First-principles data

formula, functional, reaction volume change ΔV/V_0 (elements → compound) [%], formation energy [eV/atom], E_hull (compound itself excluded from the hull) [eV/atom]
Zn-substituted AuAl2 (7 of 14 Al sites), r2SCAN, 13.6, -0.315, 0.024